Sr2Ag4InSn3 (P-4m2) / r2SCAN meta-GGA / C11: 83.6 GPa / C12: 31.1 GPa / C13: 50.7 GPa / C33: 84.7 GPa / C44: 19.2 GPa / C66: 20.7 GPa
Nb2Pd3Se8 (Pbam), W on Nb's site, in the growth that favours it most / r²SCAN with HSE06 band edges (remark: further charges may be stable) / defect formation energy at the valence band maximum (q = +1): -0.27 eV / defect formation energy at the valence band maximum (q = 0): 0.70 eV